Within PBEsol+DMFT at 600 K with a fixed double counting, paramagnetic, Fe2CoNi (space group Fm-3m, #225) (double counting: fixed, bands: pbesol, kelvin: 600) is found to have a paramagnet's gap by DMFT of 0.0 eV, a paramagnet's largest lasting local moment along one axis by DMFT of 2.45 μB and a largest instantaneous local moment along one axis by DMFT of 2.70 μB.
NiGaSn (space group Pnma, #62) (double counting: fixed, bands: pbesol, kelvin: 600) was studied in PBEsol+DMFT at 600 K with a fixed double counting, paramagnetic, where its paramagnet's gap by DMFT equals 0.0 eV, its mass enhancement by DMFT equals 1.13, its electronic heat capacity coefficient γ by DMFT, per formula unit equals 2.2 mJ/(mol K²), its paramagnet's largest lasting local moment along one axis by DMFT equals 0.04 μB and its largest instantaneous local moment along one axis by DMFT equals 0.96 μB.
Within r2SCAN+DMFT at 600 K with a fixed double counting, paramagnetic, Co14Al (space group P4_2/mnm, #136) (double counting: fixed, kelvin: 600) is found to have a paramagnet's gap by DMFT of 0.0 eV.
Within PBEsol+DMFT at 600 K with a fixed double counting, paramagnetic, NiZn3 (space group Pm-3m, #221) is found to have a paramagnet's gap by DMFT of 0.0 eV, a mass enhancement by DMFT of 1.16, an electronic heat capacity coefficient γ by DMFT, per formula unit of 3.6 mJ/(mol K²), a largest instantaneous local moment along one axis by DMFT of 0.88 μB and a paramagnet's largest lasting local moment along one axis by DMFT of 0.04 μB.